{"formula": "tetragonal Ag4TiTe4", "sg": "I-42m", "xc": "r2SCAN+rVV10", "energy above hull [meV/atom]": 52, "cohesive energy [eV/atom]": 3.35, "density [g/cm³]": 6.35, "formation energy with spin-orbit coupling [eV/atom]": -0.272}
{"formula": "orthorhombic Sr2SnSe4", "sg": "Ama2", "xc": "r2SCAN+rVV10", "energy above hull [meV/atom]": 13, "cohesive energy [eV/atom]": 4.14, "density [g/cm³]": 4.81, "formation energy with spin-orbit coupling [eV/atom]": -1.539}